Simulation summary

DFT (r2SCAN) run on LiAcGeO4 in I-4 finished: cell volume V (14 atoms) = 195.0 Å³
r²SCAN+rVV10 run on ice XIc (H₂O) finished: volume of the unit cell = 118.2 Å³, number of formula units Z = 4, volume per atom = 9.850 Å³
DFT (r2SCAN) run on Na₃ErCl₆ in #12 finished: unit cell volume (Z = 2) = 526.4 Å³
DFT (r2SCAN) run on GeSi4C5 in P3m1 finished: conventional cell volume = 106.4 Å³, number of formula units Z = 1
DFT (PBE) run on Ni2AuSn in Pm-3m finished: unit cell volume (Z = 4) = 240.0 Å³
DFT (r2SCAN) run on IrW₃O₈ in #71 finished: unit cell volume (24 atoms) = 269.8 Å³
DFT (r2SCAN) run on LiAlS₂ in #154 finished: unit-cell volume = 232.6 Å³, number of formula units Z = 3, volume per atom = 19.38 Å³
PET-OMat-S (machine-learned potential) run on WMoRu₅Ir in #38 finished: volume of the conventional unit cell (Z = 2) = 229.4 Å³
PET-OMAD-S (machine-learned potential) run on SnPbGe₂ in #115 finished: unit cell volume = 120.4 Å³, number of formula units Z = 1, volume per atom = 30.10 Å³
MACE-MPA-0 (machine-learned potential) run on tetragonal BaTiO3 in P4mm finished: cell volume (Z = 1) = 67.18 Å³
DFT (r2SCAN) run on Pb₃Ge₅ in #160 finished: volume of the unit cell (hexagonal axes, 24 atoms) = 680.8 Å³, volume per atom = 28.37 Å³
SG4 run on Zn₂ScIn₃O₈ in #166 finished: unit cell volume (hexagonal axes) = 526.0 Å³, number of formula units Z = 3